Within r²SCAN, SrPdF4 in I4/mcm (remark: By 300 K the gap moves by over half of itself, which is too much for a theory of second order) is found to have a hole Fröhlich coupling constant of 9.7 and an electron Fröhlich coupling constant of 5.8.